{"formula": "NiNa2F6", "sg": "R-3", "case": "temperature: 300", "xc": "PET-OMat, anharmonic (SCPH), at 300 K (on a structure that the potential relaxed and DFT didn't)", "MLIP-based SCPH volume V at T = 300 K [A^3/atom]": 13.68}